With r²SCAN+rVV10 shifted to the HSE06 gap, we obtain for Fr₂LiAlAs₂ in Ibam a calculated absorption onset energy minus bandgap of 0.17 eV, a direct absorption edge (α = 10 μm⁻¹) of 2.51 eV, an α_dir(589 nm) of 2.1 per μm and a limiting efficiency of a 0.5-micrometre-thick solar cell based on the direct absorption spectrum of 21.7 %.

With r²SCAN, we obtain for Ni₄Pd in Immm a bulk modulus of 206 GPa.

Calculations on In₂BAs₂Sb in Imm2 with PET-OMat-S+D3(BJ) (machine-learned potential) yield a Hill-averaged shear modulus GH of 32.80 GPa, an E_VRH of 83.80 GPa, an isotropic Poisson ratio (VRH) of 0.277, a Vickers hardness (empirical model) of 4.953 GPa, a vL (polycrystal) of 4.284 km/s and a S-wave velocity of the polycrystalline material of 2.378 km/s.

Calculations on Mn on Bi's site in BiTeI in P21/m with r²SCAN+rVV10 with HSE06 band edges yield a (1-/0) acceptor level above the valence band of 0.56 eV and a (1-/0) acceptor level below the conduction band of 1.17 eV.

With r²SCAN, we obtain for rock salt yttrium nitride a bulk modulus of 170 GPa.

With r²SCAN, we obtain for Al₁₁O₁₅N in P1 a single-axis rms displacement u_rms (Al, 298 K) of 0.056 angstrom, a single-axis rms displacement u_rms (O, 298 K) of 0.061 angstrom and a single-axis rms displacement u_rms (N, 298 K) of 0.057 angstrom.

Calculations on MnO(PO₄) in C2/c with r²SCAN+U yield a band gap pressure coefficient of -24.8 meV/GPa, a calculated band gap volume deformation potential of 1.75 eV, a calculated aV (lowest direct gap) of 1.48 eV, a normalized volume derivative of the magnetic moment, (V/M)(dM/dV) of 0.31 and a bulk modulus of 70.6 GPa.

When Ba3MgTa2O9 (P-3m1) is measured, a = 5.773, c = 7.094 Å (hexagonal perovskite, B-site ordered, ceramic, powder XRD). Calculations on barium magnesium tantalate in P3̄m1 with optB88-vdW yield a unit-cell edge length a of 5.799 angstrom and a c-axis lattice parameter of 7.126 angstrom.

With r²SCAN+rVV10, we obtain for ordered Hf₀.₇₅Zr₀.₂₅S₂ in R3̄m a Hf c-axis RMS displacement at 298 K of 0.136 angstrom, an rms thermal displacement of Hf atoms normal to the c axis at 298 K of 0.079 angstrom, a Zr c-axis RMS displacement at 298 K of 0.151 angstrom, an rms thermal displacement of Zr atoms normal to the c axis at 298 K of 0.081 angstrom, a S c-axis RMS displacement at 298 K of 0.112 angstrom and an rms thermal displacement of S atoms normal to the c axis at 298 K of 0.091 angstrom.

With r²SCAN + spin-orbit coupling, we obtain for negative charge carriers (e⁻) in CuGeSiP₃ in Cm (remark: The undoped crystal's own electrons and holes change the coefficient by 10 μV/K or more up to 10²⁰ per cm³ at 300 K, up to 10²⁰ at 600 K and up to 10²⁰ at 900 K, and the second set's often at heavier doping and lower temperature too. Those values hang on the overlap, and on giving electrons and holes the same relaxation time. r2SCAN can close a real gap. HSE06 gives these bands a gap of 0.37 eV) a thermoelectric power at 900 K and a carrier density of 1e+18 cm⁻³ of -40 μV K⁻¹, a thermoelectric power at 900 K and a carrier density of 1e+19 cm⁻³ of -45 μV K⁻¹, a thermoelectric power at 900 K and a carrier density of 1e+20 cm⁻³ of -82 μV K⁻¹ and a thermoelectric power at 900 K and a carrier density of 1e+21 cm⁻³ of -110 μV K⁻¹.

With HSE06, we obtain for Li₅UO₅ in C2/m a calculated smallest direct band-gap energy Eg,dir of 3.90 eV.

Calculations on YMg5Rh in Cmcm with r²SCAN yield a volume per atom of 21.7 Å³/atom.